Computed values

## CoIr2Te6 (space group C2/m, monoclinic)
r2SCAN meta-GGA results
electrons per atom (filled shells, Te 5p): 4.1
band centre from the Fermi level (filled shells, Te 5p): -3.92 eV

## KNaPrTaO5 (space group P4/nmm, tetragonal)
r2SCAN meta-GGA results
strongest Raman line: 121 cm-1
mean electronic permittivity: 3.27

## LiAcPt2Sn2 (space group P-3m1, trigonal)
r2SCAN meta-GGA results
electrons per atom (filled shells, Ac 6d): 2.1
band centre from the Fermi level (filled shells, Ac 6d): -2.58 eV
electrons per atom (filled shells, Ac 5f): 0.4
band centre from the Fermi level (filled shells, Ac 5f): -2.73 eV
electrons per atom (filled shells, Pt 5d): 9.1
band centre from the Fermi level (filled shells, Pt 5d): -3.38 eV

## Y2MoO6(110) surface (space group P42/mnm, tetragonal), O termination above 2 O
r2SCAN meta-GGA results
surface energy: 0.9 J/m²

## MoCr2Pt8 (space group C2/m, monoclinic)
r2SCAN with spin–orbit coupling results
magnetic anisotropy constant: 5.54 MJ/m³
magnetic anisotropy energy: 2.8 meV per magnetic atom

## MgTe (space group R-3m)
r2SCAN+rVV10 results
bulk modulus: 20 GPa

## RbVOF3 (space group Pbam, orthorhombic)
r2SCAN+U results
energy above hull: 3 meV/atom
density: 3.59 g/cm³

## SrScZrPt2 (space group I-4m2, tetragonal)
r2SCAN meta-GGA results
reflectance (450 nm): 36 %
reflectance (550 nm): 47 %
reflectance (633 nm): 44 %
reflectance (650 nm): 42 %

## VAl1.5Pt1.5 (space group I4/mmm), random alloy
r2SCAN meta-GGA results
mixing energy: -178.9 meV/atom
interaction parameter: -0.954 eV per shared site
density: 10.8 g/cm³
volume above Vegard's law: 1.2 %

## Na6Ca3Mn(CO3)6F2 (space group P1)
r2SCAN+U results
energy above hull: 2 meV/atom
density: 2.74 g/cm³

## Pt2PdIn (space group I-4m2, tetragonal)
r2SCAN meta-GGA results
electrons per atom (filled shells, In 5p): 2.1
band centre from the Fermi level (filled shells, In 5p): -4.18 eV

## Hf2Mo3Si4(100) surface (space group P21/c, monoclinic), 12.5 Å slab
r2SCAN+SOC results
work function: 4.6 eV

## orthorhombic NbB (001)/cubic CaO (100) interface
r2SCAN+rVV10 results
shortest distance across: 2.12 Å
interface dipole: 2.19 eV

## CsRbLiSb (space group P21/m, monoclinic)
PET-MAD-S 1.6+D3(BJ) (machine-learned potential) results
volume: 40 Å³ per atom

## La2MgRh3Sb4 (space group P-4m2, tetragonal)
r2SCAN meta-GGA results
absorption of a small sphere in water (400 to 700 nm): 16 μm²/μm³
absorption of a small sphere in water (700 to 1350 nm): 8.6 μm²/μm³

## τ-boride Hf2Ni21B6
r2SCAN meta-GGA results
field gradient Vzz (Hf): 0.00 ×10²¹ V/m²
field gradient Vzz (B): 0.24 ×10²¹ V/m²
field gradient's asymmetry (B): 0.00
quadrupole coupling size (B): 0.239 MHz
highest NQR line (B): 0.120 MHz